When Ba4SbTe2I (space group P2, no. 3) is calculated with PET-OMat-S (machine-learned potential), the conventional cell volume (Z = 2) is 727.1 Å³.
When h-BN (space group P6_3/mmc, no. 194) is calculated with GFN1-xTB (tight binding), the conventional cell volume (4 atoms) is 36.76 Å³ and the volume per atom is 9.190 Å³.
When Sr2TeBr2 (space group R-3m) is calculated with r2SCAN+D3(BJ), the unit cell volume (hexagonal axes, Z = 3) is 554.5 Å³.
We ran DFT (r2SCAN) on Mg2Pt2ZnSi (space group Ibam, no. 72) and found that its unit cell volume is 399.8 Å³ and its number of atoms in the cell is 24.
When ZrTiNbN3 (space group P312, no. 149) is calculated with SCAN, the volume of the unit cell is 132.4 Å³, the number of atoms in the cell is 12 and the volume per atom is 11.04 Å³.
When Zr6CrSb2 (space group P-62m, no. 189) is calculated with PET-OMat-S (machine-learned potential), the unit cell volume is 194.6 Å³ and the number of atoms in the cell is 9.
We ran DFT (PBEsol) on GeC (space group Pmma, no. 51) and found that its unit-cell volume is 97.77 Å³ and its number of formula units Z is 4.
When LaPmO2Cl2 (space group P4mm, no. 99) is calculated with DFT (r2SCAN), the unit cell volume (6 atoms) is 113.5 Å³.
When H2CoO2 (space group P-3m1, no. 164) is calculated with rev-vdW-DF2, the unit-cell volume (Z = 1) is 38.59 Å³ and the volume per atom is 7.718 Å³.
When thiospinel MnSc2S4 is calculated with DFT (r2SCAN), the unit cell volume is 1193 Å³ and the number of formula units Z is 8.
When VRh3 (space group Pm-3m, no. 221) is calculated with DFT (PBEsol), the volume of the conventional unit cell is 52.95 Å³ and the number of formula units Z is 1.
We ran DFT (PBE) on ZrRuN2 (space group R-3m, no. 166) and found that its unit cell volume (hexagonal axes, 12 atoms) is 128.1 Å³ and its volume per atom is 10.68 Å³.
We ran DFT (PBEsol) on CrFe2ScN (space group P4/mmm, no. 123) and found that its volume of the unit cell is 55.09 Å³ and its number of atoms in the cell is 5.
When Sr2CaCu (space group Cmcm, no. 63) is calculated with DFT (r2SCAN), the volume of the unit cell is 613.8 Å³, the number of atoms in the cell is 16 and the volume per atom is 38.36 Å³.
When CaRu2Al3 (space group P4/mmm, no. 123) is calculated with DFT (r2SCAN), the conventional cell volume (Z = 1) is 98.42 Å³.
When Zr4NiCo (space group I422, no. 97) is calculated with DFT (r2SCAN), the volume of the unit cell is 218.6 Å³, the number of formula units Z is 2 and the volume per atom is 18.22 Å³.